Simulation summary

Y4O (yttrium oxide) (space group Pm-3m, no. 221), chlorine on the oxygen site, 1 in 8 by hybrid DFT (HSE06) -> D(E) averaged from about 0.4 eV below to about 0.4 eV above EF 1.024 states/eV per atom
Heusler MnFe2Al (space group Fm-3m, no. 225), lead on the aluminum site, 1 in 8 by DFT (r2SCAN) (remark: not the ground state) -> D(E) averaged from about 0.4 eV below to about 0.4 eV above EF 0.987 states/eV per atom, spin polarization ratio near the Fermi energy -49.45 %, net spin magnetization integrated over the cell 62.34 μ_B, largest single-site spin moment (m_max) 2.949 μ_B
intermetallic VW (space group Pm-3m, no. 221) by hybrid DFT (HSE06) -> D(E) averaged from about 0.4 eV below to about 0.4 eV above EF 0.734 states/eV per atom
intermetallic MgPt6Bi (space group P4/mmm, no. 123), neutral interstitial magnesium, 32-atom cell by DFT-PBEsol -> D(E) averaged from about 0.4 eV below to about 0.4 eV above EF 0.488 states/eV per atom
MoNb5N6 (space group P-62m) by hybrid DFT (HSE06) -> D(E) averaged from about 0.4 eV below to about 0.4 eV above EF 0.137 states/eV per atom
V3ZrS8 (vanadium zirconium sulfide) (space group R-3m, no. 166), on the lattice of Hf3ZrS8 by mTASK -> D(E) averaged from about 0.4 eV below to about 0.4 eV above EF 0.559 states/eV per atom, spin polarization ratio near the Fermi energy 90.96 %, largest single-site spin moment (m_max) 1.786 μ_B
intermetallic Zn3GaAl12 (space group P4/mmm, no. 123), neutral zinc vacancy (site 1 of 2), 32-atom cell by r2SCAN+rVV10 -> D(E) averaged from about 0.4 eV below to about 0.4 eV above EF 0.370 states/eV per atom
LaCr7O12 (lanthanum chromium oxide) (space group Im-3, no. 204) by DFT (r2SCAN) -> D(E) averaged from about 0.4 eV below to about 0.4 eV above EF 0.346 states/eV per atom, spin polarization ratio near the Fermi energy 100 %, largest single-site spin moment (m_max) 3.098 μ_B